Computed values

Within r²SCAN, triclinic PtCoRuV (space group P1̄, No. 2) is found to have a volume per atom of 13 Å³/atom. Within r²SCAN, SrAuZn2Al (space group Imm2) is found to have a shear modulus of 26.1 GPa, an E-modulus of 69.4 GPa, a Poisson's ratio of 0.33, a crystallographic density D_x of 7.07 g/cm³, a bulk modulus −V(∂P/∂V) of 66.8 GPa and an A^U of 0.76. Within r²SCAN, trigonal ScMg₂S₃ (space group P3̄m1, No. 164) is found to have a Drude plasma energy ħΩ_p of 3.16 eV, a r.m.s. Fermi speed of 5.05 ×10⁵ m/s, a ρλ of 25.2 ×10⁻¹⁶ Ω m², a smallest principal plasma frequency of 1.16 eV, a maximum Drude plasma frequency of 3.79 eV and a figure of merit ρλ along the optimal transport axis of 17.5 ×10⁻¹⁶ Ω m². Within r²SCAN+rVV10 with HSE06 band edges, F-43m ZnTe(110) on R-3m CuInO2(01-12) is found to have a valence band offset E_v(ZnTe) − E_v(CuInO₂) of 0.82 eV and a conduction band offset E_c(ZnTe) − E_c(CuInO₂) of 1.17 eV. Within r²SCAN+rVV10, rhombohedral CdCl₂(0001)/cubic BaSe(100), fit 2 is found to have an ideal work of separation (W_sep) of 0.243 J m⁻², a minimum interfacial distance of 3.60 Å and an interface dipole potential step ΔV of -0.0633 eV. hexagonal Ti₂AlC(0001)/CrB-type TaB(010) was studied in r²SCAN+rVV10, where its ideal work of separation (W_sep) equals 4.79 J m⁻², its minimum interfacial distance equals 2.20 Å and its contact potential difference equals -0.23 eV. BeZnTe2 (space group P-4m2) (-0.75% uniaxial strain along [001]) was studied in PET-OMAD-S (machine-learned potential), where its volume per atom equals 25 Å³/atom. Within GGA-PBEsol, trigonal Cd₂BaO₃ (space group P3̄m1, No. 164) is found to have a volume per atom of 15 Å³/atom. I-42d CuAlS2(110) on F-43m BeSe(110) was studied in HSE (remark: this method missed its lab check), where its conduction band offset E_c(CuAlS₂) − E_c(BeSe) equals -0.12 eV. Within r²SCAN, cubic Al₄Na₄Si₁₉ (space group I4̄3m, No. 217) is found to have a net magnetic moment μ of 0.0 μ_B/atom. Within r²SCAN+rVV10, trigonal ordered PbBr₀.₅Cl₁.₅ (space group P3m1, No. 156) is found to have a m_n* parallel to the (001) plane of 0.45 m0 and a m_e*[001] of 29 m0. Within r²SCAN+rVV10, Cs2SbBr6Cl (space group Fm-3m) is found to have a mean Bader basin volume V_Bader of Cs of 42.3 Å3, a mean Bader basin volume V_Bader of Sb of 16.2 Å3, a mean Bader basin volume V_Bader of Br of 38.4 Å3 and a mean Bader basin volume V_Bader of Cl of 27.7 Å3. MgCoB (space group P4/nmm) was studied in r²SCAN, where its Fermi-level DOS projected onto Co 3d orbitals (per eV per Co atom) equals 0.30 and its Fermi-level DOS projected onto B 2p orbitals (per eV per B atom) equals 0.19. Ni6ZnGa (space group P4/mmm) was studied in r²SCAN, where its Drude plasma energy ħΩ_p equals 4.90 eV, its r.m.s. Fermi speed equals 4.22 ×10⁵ m/s, its ρλ equals 9.76 ×10⁻¹⁶ Ω m², its smallest principal plasma frequency equals 4.79 eV, its maximum Drude plasma frequency equals 4.96 eV and its figure of merit ρλ along the optimal transport axis equals 9.70 ×10⁻¹⁶ Ω m². Within r²SCAN+rVV10, Ba4Zn4Sn19 (space group I-43m) is found to have a K_0 of 47 GPa. Within PET-OMat-S (machine-learned potential), CsAcSeTe (space group R3m) (-2.4% uniaxial strain along [0001], other dimensions held) is found to have a lowest Γ-point phonon frequency excluding acoustic modes (imaginary reported as negative) of 48.73 cm^-1. Sc6CuGa5 (space group Cmmm) was studied in r²SCAN, where its lightness (L*) equals 79, its CIELAB a* equals 1, its CIE b* equals 3 and its CIELAB chroma C* equals 4. monoclinic Na₂CuV₂O₄F₆·2H₂O (space group P2₁/c, No. 14) was studied in r²SCAN, where its effective density of states at the valence band edge at 300 K equals 7.8e+20 cm^-3, its energy offset ΔE to the next same-spin valence band equals 0.00 eV and its energy offset to the valence-band maximum of the other spin channel equals 0.48 eV. Within r²SCAN, tetragonal BiAsO₄ (space group I4₁/a, No. 88) is found to have a vibrational free energy at 50 K of 66 meV/atom, a vibrational free energy at 100 K of 64 meV/atom, a vibrational free energy at 200 K of 52 meV/atom, a vibrational free energy at 298 K of 33 meV/atom, a vibrational free energy at 600 K of -61 meV/atom and a vibrational free energy at 1000 K of -242 meV/atom. Within r²SCAN+rVV10, bct In(110)/cubic CaO(100) (remark: this method failed a lab check: work of separation) is found to have an ideal work of separation (W_sep) of 0.644 J m⁻². monoclinic V₂PuRbO₈ (space group C2/m, No. 12) was studied in r²SCAN, where its saturation magnetization equals 0.16 T. Within r²SCAN with HSE06 band edges, O on F's site in SbO2F (space group Cc) (remark: further charges may be stable) is found to have a zero-phonon energy for electron capture at a centre of charge 0 of 1.70 eV. Within r²SCAN+U, orthorhombic KMn₄P₃O₁₂ (space group Pnma, No. 62) is found to have an energy offset ΔE to the next same-spin valence band of 0.02 eV. Li2NiGe3O8 (space group P4332) was studied in r²SCAN+U, where its ΔE_hull equals 0.0 meV/atom and its crystallographic density D_x equals 5.06 g/cm³.